At the r2SCAN with HSE06 band edges level, N on O's site in Ba3P6O6N8 [P-3] shows a charge-state transition level (1+/0) referenced to the VBM of 0.33 eV, a charge-state transition level (1+/0) under the CBM of 5.69 eV, a charge-state transition level (0/1-) referenced to the VBM of 1.41 eV and a charge-state transition level (0/1-) under the CBM of 4.61 eV. According to r²SCAN, SrPd6Ga12 [#166] has an unscreened Drude plasma energy of 2.70 eV, a ħω of the lowest plasmon of 14.36 eV, a plasmonic figure of merit −ε′/ε″ at 633 nm of 0.22, a solar absorptance at zero transmittance of 35 %, a visible light transmittance of a 10 nm film of 15 % and a hyperbolic spectral bandwidth Δ(ħω) of 0.00 eV. According to r²SCAN, WC-type MoN [P-6m2] (at 300 K) (remark: metallic, and in good metals electrons carry most of the heat; the lattice part leaves out scattering by electrons, so may be too high) has a lattice thermal conductivity κ_L of 15 W m⁻¹ K⁻¹, a monoisotopic lattice thermal conductivity of 17 W m⁻¹ K⁻¹, a lattice thermal conductivity including grain-boundary scattering (100 nm grains) of 11 W m⁻¹ K⁻¹, a phonon thermal diffusivity of 4.7 mm²/s, a C_V/V of 3.30 MJ/(m³ K) and a specific-heat-weighted anharmonic phonon linewidth in percent of frequency of 3.0. In the lab, MoN (phase not stated) shows a thermal conductivity of 16 W/(m K) (ceramic, 298 K, pressed and sintered). According to r2SCAN + SOC, electrons as charge carriers in ScGaO3 [#148] has a S at carrier concentration 1e+18 cm⁻³ and T = 900 K of -862 uV/K, a S at carrier concentration 1e+19 cm⁻³ and T = 900 K of -663 uV/K, a S at carrier concentration 1e+20 cm⁻³ and T = 900 K of -465 uV/K and a S at carrier concentration 1e+21 cm⁻³ and T = 900 K of -266 uV/K. According to rVV10, Mg2ScIn [#123] has a min. optical phonon freq. at Γ (imag. as negative) of 133.2 1/cm. According to r²SCAN, Sc3Ru2Zn [#164] has an average atomic basin volume of scandium from Bader analysis of 10.6 Å³, an average atomic basin volume of ruthenium from Bader analysis of 25.0 Å³ and an average atomic basin volume of zinc from Bader analysis of 19.3 Å³. At the r2SCAN with HSE06 band edges level, a Te-site vacancy in Be2TeSe [#122] shows a zero-phonon transition energy for electron capture by the q = +2 defect of 1.49 eV, a lattice reorganization energy λ (e⁻ capture, initial q = +2) of 0.36 eV, an average vibrational quantum for electron capture by a centre of charge +2 of 28 meV, a lower bound on the Huang–Rhys factor S for electron capture in charge state +2 of 12.9, a classical electron capture barrier for charge state +2 of 0.88 eV and a peak emission energy E_em for electron capture at charge +2 (if radiative) of 1.13 eV. At the GGA-PBEsol level, Mg2Zn2SSe3 [#8] shows a calculated electronic band gap of 1.75 eV. According to CHGNet 0.3.0 (machine-learned potential), MgZnPbSnS4 [#10] (uniaxial strain ε = +2.4% along [010]) has an elastic strain energy of 1.154 meV atom⁻¹ and a uniaxial normal stress (compression negative) of 0.722 GPa. At the PET-OMAD-S (machine-learned potential) level, SnSi6C7 [I-4m2] shows a bulk modulus K of 201 GPa. According to r²SCAN, Ca2Pd2Sn3 [#12] has a n(Pd 4d) per atom summed over filled states of 9.4, a Pd 4d-band center vs. E_F (occupied states) of -3.47 eV, a n(Sn 5s) per atom summed over filled states of 1.5, a Sn 5s-band center vs. E_F (occupied states) of -7.62 eV, a n(Sn 5p) per atom summed over filled states of 3.1 and a Sn 5p-band center vs. E_F (occupied states) of -2.98 eV. According to r²SCAN, a substitutional Sb impurity at the Bi site in cubic potassium bismuthide [#225] (1 out of 8) has a calculated widest gap in the density of states around E_F of 0.789 eV and a calculated energy separation between the highest filled and lowest empty states of 0.789 eV. At the GGA-PBEsol level, Be4Se3O [#215] (under uniaxial strain of +2% in the [110] direction, other dimensions fixed) shows a min. optical phonon freq. at Γ (imag. as negative) of 142.5 1/cm, an average high-frequency dielectric constant of 6.157 and a n_avg (long-wavelength limit, mean over directions) of 2.481. At the PBE+U level, Bi3FeMo2O12 [C2/c] shows a spin moment of iron of 3.76 Bohr magnetons. According to r2SCAN+rVV10, Cs2AcPuS4 [#10] has a volume of 32.5 A^3/atom. At the r2SCAN+rVV10 level, Sr2LaAgSe4 [P2/m] shows a n(Ag 4d) per atom summed over filled states of 9.9, a barycentre of the filled part of the Ag 4d band referenced to the valence band edge E_v of -2.74 eV, a n(La 5d) per atom summed over filled states of 1.8, a n(La 4f) per atom summed over filled states of 0.2, a barycentre of the filled part of the La 4f band referenced to the valence band edge E_v of -1.50 eV and a n(Se 4p) per atom summed over filled states of 5.1.